DFT results

Crystal  Method  Remark  Electron barrier from the lower sheet into the upper [eV]
bilayer with ZrSe<sub>2</sub> on top of phosphorene  r2SCAN+rVV10 with HSE06 band edges  -  -1.00
bilayer with MoTe<sub>2</sub> on top of HfNCl  r2SCAN+rVV10 with HSE06 band edges  -  0.442
bilayer with MoO<sub>3</sub> on top of PdSe<sub>2</sub>  r2SCAN+rVV10 with HSE06 band edges  unreliable, as it has next to no gap  -1.48
bilayer with PtTeSe on top of InSe  r2SCAN+rVV10 with HSE06 band edges  -  -0.399